First-principles data

At the PBEsol level, NbVO$_{4}$ (Cmmm) shows a unit cell volume of 129.2 Å³ and a number of formula units Z of 2.
At the vdW-DF-cx level, Co$_{3}$Nb (P6$_{3}$mc) shows a unit cell volume of 286.1 Å³ and a number of formula units Z of 6.
According to r2SCAN, PtIn2 (I4/mcm) has a unit cell volume (12 atoms) of 245.4 Å³ and a volume per atom of 20.45 Å³.
At the PET-MAD-S 1.6 (machine-learned potential) level, galena (lead sulfide) (Fm-3m) shows a unit cell volume (8 atoms) of 214.3 Å³.